1. TaAs [I41md]: HSEsol cell volume (8 atoms) 134.7 Å³, volume per atom 16.84 Å³